compound & space group & method & permittivity at 633 nm (ε1) & permittivity at 633 nm (ε2) \\
\hline
Ti2Sn & Cmcm & DFT-r2SCAN & 2.1 & 21 \\
monoclinic Pd$_{3}$Pt$_{4}$Zn & C2/m & DFT-r2SCAN & -16 & 19 \\
tetragonal SrRu$_{2}$As$_{2}$ & I4/mmm & DFT-r2SCAN & 5.1 & 14 \\
rhombohedral BiCuIn$_{4}$Se$_{8}$ & R3m & r²SCAN+rVV10 & 13 & 5.0 \\
tetragonal Cu$_{2}$ZnGaS$_{4}$ & I-42m & DFT-r2SCAN & 3.8 & 1.1 \\
tetragonal SrLaPt$_{2}$ & P4/mmm & DFT-r2SCAN & 4.1 & 18 \\
orthorhombic BaCuSi$_{2}$ & Pmmn & DFT-r2SCAN & 12 & 12 \\
hexagonal CaPt$_{2}$Cu$_{3}$ & P6/mmm & DFT-r2SCAN & -6.2 & 13 \\
monoclinic Pd$_{3}$PtSi$_{4}$ & Pm & DFT-r2SCAN & 5.9 & 16 \\
tetragonal ordered Zr$_{0.5}$Ti$_{0.5}$Bi$_{2}$ & I422 & r²SCAN+rVV10 & 9.1 & 32 \\
monoclinic Hf$_{4}$Ni$_{2}$SbAs & Pm & DFT-r2SCAN & 3.5 & 14 \\
trigonal Sc$_{4}$Ir$_{2}$Cu$_{3}$ & P-3m1 & DFT-r2SCAN & -3.4 & 18 \\
rhombohedral GaZr$_{4}$Se$_{8}$ & R-3m & r²SCAN+rVV10 & 13 & 8.8 \\
tetragonal Sc$_{5}$Co$_{2}$Au & I4/mcm & DFT-r2SCAN & -3.4 & 21 \\
Ba2PtIn & Cm & r²SCAN+rVV10 & -4.7 & 8.0 \\
RhPtAgSn & F-43m & DFT-r2SCAN & -3.4 & 14 \\
SmTl3 & Pm-3m & DFT-r2SCAN & -18 & 21 \\
cubic Bi$_{3}$SbAs$_{4}$ & Pm-3m & r²SCAN+rVV10 & -50 & 13 \\
CaMgPd5P2 & P4/mmm & DFT-r2SCAN & -12 & 25 \\
HfPtSi2 & Cmcm & DFT-r2SCAN & 0.64 & 24 \\
rhombohedral La$_{8}$Ge$_{3}$PTe$_{4}$ & R-3m & r²SCAN+rVV10 & 6.6 & 6.6 \\
HfTi2Ru & Immm & DFT-r2SCAN & 4.1 & 28 \\
tetragonal Ba$_{2}$Pt$_{4}$CuIn$_{3}$ & P-4m2 & DFT-r2SCAN & -5.5 & 12 \\
tetragonal Ca$_{2}$Lu$_{2}$Sn$_{2}$O & I4/mmm & DFT-r2SCAN & 9.4 & 10 \\